DFT results

[DFT-r2SCAN] La7Zn (Fm-3m): interband ε2 (0.5 eV) = 152, interband ε2 (0.75 eV) = 96, interband ε2 (1 eV) = 88, interband ε2 (1.25 eV) = 50, interband ε2 (1.5 eV) = 35, interband ε2 (2 eV) = 21
[DFT-r2SCAN] V₄Mo₃Rh (Pmmm): interband ε2 (0.5 eV) = 95, interband ε2 (0.75 eV) = 82, interband ε2 (1 eV) = 81, interband ε2 (1.25 eV) = 57, interband ε2 (1.5 eV) = 44, interband ε2 (2 eV) = 30